Calculated properties

compound	space group	case	method	remark	result
Np1 Se4 Tl2 Y1	P2/m, No. 10	-	r2SCAN+rVV10	-	nearest neighbours (Y–Se) 2.87 Å; nearest neighbours (Np–Se) 2.93 Å; nearest neighbours (Tl–Se) 3.28 Å
Co1 Fe1 Mn2	F4̄3m, No. 216	-	r2SCAN	-	theoretical band gap 0.00 eV
SrPt3P	P4/nmm	-	PBEsol+SOC	-	phonon energy below which half of the resistivity at 77 K lies 5.8 meV
CsVP2S7	C2	at 300 K	r2SCAN	-	lattice thermal conductivity 0.65 W/(m K); isotopically pure lattice thermal conductivity 0.65 W/(m K); lattice thermal conductivity in 100 nm grains 0.61 W/(m K); lattice thermal diffusivity 0.48 mm²/s; isochoric heat capacity 1.36 MJ/(m³ K); heat capacity weighted anharmonic linewidth percent of frequency 3.7
Bi1 O4 P1	P2₁/m, No. 11	iron substituting for bismuth (FeBi), in the growth regime where the defect forms most readily	r2SCAN with HSE06 band edges	-	formation energy with Fermi level in mid gap 1.55 eV
MgAgP	P4/nmm	-	HSE06	-	energy of formation -0.33 eV per atom
Ge1 Mn2 Ni5	P4/mmm, No. 123	-	r2SCAN	-	net moment 0.04 μB per atom
Ra2B5O9I	Pnn2	O on I's site, site 2a at 0 0 0.64	r2SCAN with HSE06 band edges	-	zero phonon line (electron capture at charge 0) 3.95 eV; relaxation energy (electron capture at charge 0) 0.95 eV; mean phonon energy (electron capture at charge 0) 39 meV; classical barrier to nonradiative capture (electron capture at charge 0) 2.36 eV; emission peak if radiative (electron capture at charge 0) 2.99 eV; emission width at 300 K (electron capture at charge 0) 0.57 eV
Ba1 F5 In1	Immm, No. 71	-	r2SCAN	-	energy of formation -3.37 eV per atom
YAuGa	P-6m2	-	r2SCAN	-	mean Bader charge (Y) 1.76 e; mean Bader charge (Au) -1.47 e; mean Bader charge (Ga) -0.29 e
Ge1 In2 Ti1	P4/nmm, No. 129	-	r2SCAN	-	density 6.59 g/cm³; energy above competing phases 164 meV/atom; cohesive energy 3.51 eV/atom; states at Fermi level 0.45 per eV per atom
Ga3AlSb4	P-43m	-	r2SCAN and r2SCAN+rVV10	signs depend on the cell's orientation	electrons' part of the Pockels coefficient (r41) -4.96 pm/V